Calculated properties

- NbTi₅C₃ (space group C2/m): r2SCAN meta-GGA average Ti Bader charge 1.29 e, average Nb Bader charge 0.55 e, average C Bader charge -2.33 e
- Sr₈Ba (space group I4/mmm): r2SCAN meta-GGA average Ba Bader charge 0.46 e, average Sr Bader charge -0.06 e